Simulation summary

r2SCAN gives Sn$_{2}$Pd$_{4}$MgLa (space group R$\bar{3}$m, No. 166) an elastic stiffness C11 of 169 GPa, an elastic stiffness C12 of 97.2 GPa, an elastic stiffness C13 of 72.5 GPa, an elastic stiffness C33 of 118 GPa, an elastic stiffness C44 of 33.1 GPa and an elastic stiffness C14 of -5.6 GPa.

r2SCAN+U predicts that Al19CrO30 (space group P1) has an elastic stiffness C11 of 493 GPa, an elastic stiffness C12 of 138 GPa, an elastic stiffness C13 of 148 GPa, an elastic stiffness C22 of 479 GPa, an elastic stiffness C23 of 126 GPa and an elastic stiffness C33 of 502 GPa.

r2SCAN gives ZnCuPtHf (space group F$\bar{4}$3m, No. 216) an elastic stiffness C11 of 185 GPa, an elastic stiffness C12 of 160 GPa and an elastic stiffness C44 of 40.1 GPa.

r2SCAN predicts that Zn$_{2}$Cu$_{2}$IrNi$_{2}$ (space group C2/m, No. 12) has an elastic stiffness C11 of 296 GPa, an elastic stiffness C12 of 160 GPa, an elastic stiffness C13 of 113 GPa, an elastic stiffness C22 of 240 GPa, an elastic stiffness C23 of 153 GPa and an elastic stiffness C33 of 277 GPa.

r2SCAN predicts that Mg$_{2}$Ag$_{2}$F$_{7}$ (space group Fd$\bar{3}$m, No. 227) has an elastic stiffness C11 of 139 GPa, an elastic stiffness C12 of 75.8 GPa and an elastic stiffness C44 of 32.2 GPa.

r2SCAN gives RhIr2Pt2 (space group C2/m) an elastic stiffness C11 of 524 GPa, an elastic stiffness C12 of 234 GPa, an elastic stiffness C13 of 195 GPa, an elastic stiffness C22 of 484 GPa, an elastic stiffness C23 of 235 GPa and an elastic stiffness C33 of 510 GPa.

r2SCAN gives Au2Sb (space group C2/m) an elastic stiffness C44 of 31.2 GPa, an elastic stiffness C55 of 19.3 GPa, an elastic stiffness C66 of 41.3 GPa, an elastic stiffness C15 of -0.3 GPa, an elastic stiffness C25 of -7.3 GPa and an elastic stiffness C35 of -1.1 GPa.

r2SCAN gives Y2OSe2 (space group Pnma) an elastic stiffness C44 of 25.7 GPa, an elastic stiffness C55 of 32.4 GPa and an elastic stiffness C66 of 24.3 GPa.